Computed values

compound	symmetry	theory	slope of the VB edge energy vs. temperature at T = 300 K in a fixed cell [meV/K]	ZPR_v at fixed lattice constants [meV]	VBM renormalization at 300 K without thermal expansion [meV]
ordered Ga<sub>0.25</sub>Al<sub>0.75</sub>N	Pmn2<sub>1</sub>, No. 31	r2SCAN meta-GGA	0.17	177	203